Calculations on orthorhombic Y3Rh3Ga8 (Immm, no. 71) with r2SCAN yield an average atomic basin volume of yttrium from Bader analysis of 15.5 Å3, an average atomic basin volume of rhodium from Bader analysis of 19.8 Å3 and an average atomic basin volume of gallium from Bader analysis of 18.0 Å3.
With r2SCAN, we obtain for rhombohedral Gd6WO12 (R-3, no. 148) an average atomic basin volume of gadolinium from Bader analysis of 14.6 Å3, an average atomic basin volume of tungsten from Bader analysis of 8.8 Å3 and an average atomic basin volume of oxygen from Bader analysis of 14.3 Å3.